Calculated properties

## Fr2SnCl4 in #139
PET-MAD-S 1.6 (machine-learned potential) results
unit cell volume: 537.5 Å³
number of atoms in the cell: 14

## MoRuCoSi3 in #25
PET-OMat-S (machine-learned potential) results
unit cell volume: 88.56 Å³
number of atoms in the cell: 6